First-principles data

Ge7Si (Pmm2)
functional: Tersoff (force field)
unit cell volume (8 atoms): 178.2 Å³

Ni₂PtRhO₈ (P2/m)
functional: DFT-r2SCAN
unit cell volume (12 atoms): 115.0 Å³

Nb2Bi (I4/mmm)
functional: DFT-PBE
unit cell volume: 123.6 Å³
number of formula units Z: 2

Nb₂Ga₃Pd₃ (C222)
functional: MACE-MPA-0 (machine-learned potential)
remark: doubtful: it relaxed to a cell whose proportions differ from the given one's by over 8%
unit cell volume: 256.8 Å³
number of formula units Z: 2
volume per atom: 16.05 Å³

Pb₂TeSe (P4/mmm)
functional: DFT-r2SCAN
unit cell volume: 117.3 Å³
number of formula units Z: 1
volume per atom: 29.33 Å³

CsAg₂ScP₂O₈ (P3̄m1)
functional: r2SCAN+D3(BJ)-ATM
unit cell volume (Z = 1): 190.5 Å³

PdGa₃ (Cmcm)
functional: DFT-PBEsol
unit cell volume (Z = 4): 259.2 Å³
volume per atom: 16.20 Å³

K₂Sn₂TeSe₅ (P1)
functional: MACE-MPA-0 (machine-learned potential)
unit cell volume: 347.3 Å³
number of atoms in the cell: 10

Cd₂Hg₆SSeTe₆ (Pm)
functional: DFT-r2SCAN
unit cell volume: 534.8 Å³
number of formula units Z: 1

Sc₂CF₂ (R3̄m)
functional: SevenNet-l3i5+D3(BJ) (machine-learned potential)
unit cell volume (hexagonal axes): 191.3 Å³
number of formula units Z: 3
volume per atom: 12.75 Å³

CaZn₂Sb₂ (P3̄m1)
functional: MACE-MPA-0 (machine-learned potential)
unit cell volume: 131.6 Å³
number of formula units Z: 1

CsRbTe₃ (Cmc2₁)
functional: PET-OMat-S (machine-learned potential)
unit cell volume (Z = 4): 917.5 Å³

Cu2B2SSe3 (Pc)
functional: MACE-MPA-0+D3(BJ) (machine-learned potential)
unit cell volume: 258.8 Å³
number of formula units Z: 2
volume per atom: 16.17 Å³

Ti₄Ga₃ (P6₃/m)
functional: DFT-r2SCAN
unit cell volume (14 atoms): 223.7 Å³
volume per atom: 15.98 Å³

WSi₂ (Cmcm)
functional: DFT-PBEsol
unit cell volume (12 atoms): 163.3 Å³
volume per atom: 13.61 Å³

Mg2InSbO6 (R3)
functional: PET-OMAD-S (machine-learned potential)
unit cell volume (hexagonal axes): 339.3 Å³
number of atoms in the cell: 30
volume per atom: 11.31 Å³